When Zr₂Pt₂GaBi intermetallic (I-42d, no. 122) is calculated with PBEsol, the unit cell volume is 502.4 Å³ and the number of atoms in the cell is 24.

We ran PBEsol on L12 PtPd₃ and found that its volume of the conventional unit cell is 58.60 Å³, its number of atoms in the cell is 4 and its volume per atom is 14.65 Å³.

We ran PBEsol on LaGaAl3 (I4mm) and found that its conventional cell volume (Z = 2) is 202.5 Å³.

We ran PET-OMat-S (machine-learned potential) on Hf₄Ni₃Au intermetallic (Pm, no. 6) and found that its volume of the unit cell (8 atoms) is 137.8 Å³.

We ran PBEsol on lead hafnate (PbHfO₃) (C2/m, no. 12) and found that its cell volume is 300.9 Å³ and its number of atoms in the cell is 20.

We ran vdW-DF-cx on strontium scandium titanium oxide (Sr₂ScTiO₆) (Fm-3m, no. 225) and found that its unit-cell volume (Z = 4) is 510.9 Å³.

When Mg₃Zn₄Ga₄ intermetallic (Immm, no. 71) is calculated with r2SCAN, the cell volume V (Z = 2) is 381.0 Å³ and the volume per atom is 17.32 Å³.

We ran r2SCAN on C14 Os₂Y and found that its unit cell volume (Z = 4) is 214.6 Å³.